{"formula": "O6Pd2Zr", "sg": "#162", "xc": "r2SCAN meta-GGA", "calculated band gap [eV]": 1.53}
{"formula": "Cu2GaInSe4", "sg": "#121", "case": "p-type carriers", "xc": "r2SCAN+SOC", "remark": "The undoped crystal's own electrons and holes change the coefficient by 10 μV/K or more up to 10¹⁹ per cm³ at 300 K, up to 10¹⁹ at 600 K and up to 10²⁰ at 900 K, and the second set's often at heavier doping and lower temperature too. Those values, of which some even have their sign reversed, hang on the gap, and on giving electrons and holes the same relaxation time. r2SCAN usually makes a gap too narrow. HSE06 gives these bands a gap of 0.78 eV", "maximum power factor divided by relaxation time at 300 K [×10¹⁰ W/(m K² s)]": 13, "maximum power factor divided by relaxation time at 600 K [×10¹⁰ W/(m K² s)]": 42, "maximum power factor divided by relaxation time at 900 K [×10¹⁰ W/(m K² s)]": 70}
{"formula": "NiO5PdSr2", "sg": "#36", "xc": "r2SCAN+U", "magnetic moment [μ_B/atom]": 0.00}
{"formula": "GaO4Ta", "sg": "#109", "xc": "r2SCAN meta-GGA", "remark": "signs depend on the cell's orientation", "e15 component of the piezoelectric stress tensor [C m⁻²]": -0.41, "e31 component of the piezoelectric stress tensor [C m⁻²]": -0.24, "e33 component of the piezoelectric stress tensor [C m⁻²]": -0.91}
{"formula": "Ba4O12Pa3V", "sg": "#229", "xc": "HSE06 hybrid DFT", "calculated band gap [eV]": 0.16}
{"formula": "cubic CaSe(100)/cubic CaS(100) stack", "xc": "r2SCAN+rVV10", "work per unit area to separate the interface into two free surfaces [J m⁻²]": 1.16, "shortest interatomic distance across the interface [angstrom]": 2.87, "dipole potential step across the interface [eV]": 0.341}
{"formula": "Cu2FeGeSe4", "sg": "#42", "xc": "BEEF-vdW", "DOS near E_F (about ±0.4 eV) [states/eV per atom]": 0.331, "largest local magnetic moment (spin contribution) [Bohr magnetons]": 3.016}
{"formula": "Cr2NaO8Th", "sg": "#119", "xc": "r2SCAN+U shifted to the HSE06 gap", "refractive index at 589 nm (E ⊥ c)": 2.38, "n (E ∥ c, λ = 589 nm)": 2.35}
{"formula": "O3ZnZr", "sg": "#140", "xc": "r2SCAN meta-GGA", "formation enthalpy [eV per atom]": -2.47}
{"formula": "H-type La2O7Si2", "sg": "#2", "case": "(0 1 0) surface plane, terminated by a half layer of O, with O beneath, from the bulk band edges", "xc": "HSE06 hybrid DFT", "VBM depth below vacuum [eV]": 8.33}
{"formula": "Ca5Ga6O14", "sg": "#36", "case": "N substituting for O (NO), crystallographic site 8b, atomic coordinates (0.13, 0.12, 0.38)", "xc": "HSE06 hybrid DFT", "E(3+/2+) - E_VBM [eV]": 0.84, "E_CBM - E(3+/2+) [eV]": 4.07, "E(0/1-) - E_VBM [eV]": 2.62, "E_CBM - E(0/1-) [eV]": 2.29}
{"formula": "BiCu2O4", "sg": "I41/a", "xc": "r2SCAN meta-GGA", "remark": "With all its spins parallel, the crystal lies 47 meV per spin above this order in r2SCAN, which is far more than in the model. So its spins don't follow the model, and none of these values can be relied on", "Néel temperature T_N [K]": 36, "magnetic ordering temperature in the mean-field approximation [K]": 62, "Curie–Weiss temperature [K]": -62, "magnon bandwidth [meV]": 57, "maximum magnon propagation speed [km s⁻¹]": 21, "spin-wave velocity along the slowest direction [km s⁻¹]": 7.1}
{"formula": "HfIr4MgZn2", "sg": "#123", "xc": "r2SCAN meta-GGA", "shear modulus μ [GPa]": 91.8, "Young's modulus of elasticity [GPa]": 240, "Poisson's ratio": 0.31, "calculated density [g cm⁻³]": 15.5, "modulus of hydrostatic compression [GPa]": 210, "universal anisotropy index A^U": 0.43}
{"formula": "Br2HPu", "sg": "#194", "xc": "r2SCAN+rVV10", "Pu–H nearest-neighbor distance [angstrom]": 2.27, "Pu–Br nearest-neighbor distance [angstrom]": 2.99}
{"formula": "PdPt3", "sg": "Pm-3m", "xc": "r2SCAN meta-GGA", "single-crystal elastic constant C11 [GPa]": 297, "single-crystal elastic constant C12 [GPa]": 212, "single-crystal elastic constant C44 [GPa]": 76.2}
{"formula": "Br6Cs3Ti", "sg": "#15", "xc": "r2SCAN+U+rVV10", "local magnetic moment on Ti [Bohr magnetons]": 0.89}
{"formula": "As4Pd3ScSr2", "sg": "#115", "xc": "r2SCAN meta-GGA", "real dielectric function ε_1(633 nm)": 5.3, "imaginary permittivity ε″ at 633 nm": 8.9}
{"formula": "BiSc3S2Te4", "sg": "R3m", "xc": "HSE06+D3(BJ)", "calculated direct band gap [eV]": 1.743, "orientationally averaged effective hole mass (harmonic average) [m_e]": 0.293}
{"formula": "Ir7Pt", "sg": "#42", "case": "uniaxial ε_[001] = +3%, ε_⊥ = 0", "xc": "r2SCAN meta-GGA", "average nearest-neighbor distance [angstrom]": 2.726, "d_min(Pt–first shell) [angstrom]": 2.735, "first-shell Pt bond distance (max.) [angstrom]": 2.807}
{"formula": "Rh2ScTe2Yb", "sg": "#115", "xc": "r2SCAN meta-GGA", "calculated density [g cm⁻³]": 8.718, "average nearest-neighbor distance [angstrom]": 2.737, "lattice parameter a [angstrom]": 4.498, "c [angstrom]": 6.393, "Yb-site bond length averaged over the 4 nearest neighbours [angstrom]": 2.833}
{"formula": "BiCuS3Sr", "sg": "#63", "xc": "r2SCAN meta-GGA", "remark": "elastically unstable", "single-crystal elastic constant C44 [GPa]": -6.0, "single-crystal elastic constant C55 [GPa]": 26.1, "single-crystal elastic constant C66 [GPa]": 43.1}
{"formula": "SrTeO3·H2O", "sg": "#14", "xc": "r2SCAN+rVV10", "intralayer electron effective mass [m_e]": 2.3, "electron density-of-states effective mass [m_e]": 2.1, "CB effective density of states at 300 K [cm^-3]": 7.7e+19, "energy offset of the second conduction band from the first [eV]": 0.30, "effective mass of a hole (m*_h) [m_e]": 5.9, "in-plane hole mass [m_e]": 4.5}
{"formula": "Na3Pu2Te6Y", "sg": "#12", "xc": "r2SCAN+rVV10 shifted to the HSE06 gap", "calculated onset–gap separation (E_onset − E_gap) [eV]": 0.36, "direct absorption edge (α = 10 μm⁻¹) [eV]": 2.90, "optical absorption coefficient for vertical transitions at a wavelength of 589 nm [per μm]": 1.1, "theoretical maximum power conversion efficiency of a 0.5 μm thick solar cell from direct absorption [%]": 16.5}
{"formula": "BaIrNa", "sg": "#166", "xc": "r2SCAN meta-GGA", "magnetic moment [μ_B/atom]": 0.00}